DFT results

[PBEsol] cubic CrC in Fm-3m: cell volume per atom = 8.2 Å³/atom
[r2SCAN] cubic CaFe7O12 in Im-3 (remark: not the ground state): DOS within ~0.4 eV of E_F = 0.550 states/eV per atom, electron spin polarization in an energy window around E_F = -52.68 %, largest local spin magnetic moment μ_spin = 3.497 μ_B
[HSE06] orthorhombic HfO2 in Pca2_1, Zr_Hf–La_Hf pair: pair binding energy for La_Hf^{×} + Zr_Hf^{×} ⇌ (La_Hf-Zr_Hf)^{×} (positive means attraction) = 0.01 eV, pair binding energy for La_Hf′ + Zr_Hf^{×} ⇌ (La_Hf-Zr_Hf)′ (positive means attraction) = 0.01 eV
[r2SCAN] orthorhombic CaMoO3(010) surface in Pnma, O-terminated, with Mo beneath: electron work function = 3.37 eV